{"formula": "orthorhombic Ta2ZnO6", "xc": "r²SCAN", "hydrostatic pressure coefficient of the energy gap [meV/GPa]": -8.4, "computed dE_g/d ln V [eV]": 1.52, "computed hydrostatic deformation potential of the lowest direct gap (dE/d ln V) [eV]": 0.79, "B [GPa]": 181}
{"formula": "CoTa4Si", "sg": "I422", "case": "ε = +1.6% along [110], all other strain components zero", "xc": "PBEsol", "min. optical phonon freq. at Γ (imag. as negative) [cm⁻¹]": 88.58}
{"formula": "Rb2InAsI6", "sg": "R3", "case": "at 1 GPa", "xc": "HISS+SOC", "remark": "doubtful: the k-points may have missed a band edge, or a crossing of bands", "computed bandgap [eV]": 0.3}
{"formula": "Be2AsN3", "sg": "Cmc21", "xc": "HSE06", "computed bandgap [eV]": 5.2}